formula; symmetry; functional; result
KNaO; Fddd; r2SCAN; unit cell volume (48 atoms) 854.4 Å³
Co4CuInSe8; F-43m; r2SCAN; unit cell volume (Z = 4) 1066 Å³
WCoSi; P3112; PBEsol; "cell volume 114.0 Å³; number of atoms in the cell 9"
Al5Ti; Amm2; WC; volume of the conventional unit cell (12 atoms) 192.8 Å³
AsKNa2O4; I-42m; LAK; "cell volume 236.4 Å³; number of atoms in the cell 16; volume per atom 14.77 Å³"
BaHSbSn; R3m; HSE06; cell volume V (hexagonal axes, Z = 3) 337.2 Å³
CoO4V; I41md; r2SCAN+U; volume of the conventional unit cell (Z = 4) 221.0 Å³
GeO2; I41/amd; optPBE-vdW; cell volume V (12 atoms) 130.3 Å³